Within GGA-PBEsol, trigonal Mn₂YLaO₆ (P3̄m1, trigonal) is found to have a unit cell volume of 130.8 Å³ and a number of atoms in the cell of 10.
trigonal Zn₂Si (P3̄m1, trigonal) was studied in LDA, where its unit cell volume equals 41.58 Å³ and its number of formula units Z equals 1.
orthorhombic In₂PdLaSi (Imm2, orthorhombic) was studied in HISS, where its unit cell volume equals 219.4 Å³, its number of atoms in the cell equals 10 and its volume per atom equals 21.94 Å³.
Within GGA-PBEsol, trigonal AlGa₃N₃As (P3m1, trigonal) is found to have a unit cell volume (Z = 1) of 108.9 Å³.